DFT results

| compound | space group | theory | result |
|---|---|---|---|
| cubic ruthenium diselenide | - | HSE06 | electronic permittivity 13.3; refractive index 3.65; birefringence 0.000; reflectance below the gap 0.325; electronic polarisability 10.2 Å³ per formula unit |
| AgCa₂S₄Y | P2/m | r2SCAN | electronic permittivity 5.59; ionic permittivity 13.4; refractive index 2.36; birefringence 0.054; reflectance below the gap 0.164; electronic polarisability 25.7 Å³ per formula unit |